Calculated properties

Calculations on monoclinic TaZrONS₂ in P2₁ with r2SCAN with the gap of HSE06, with independent particles yield a highest principal refractive index at 532 nm of 3.20.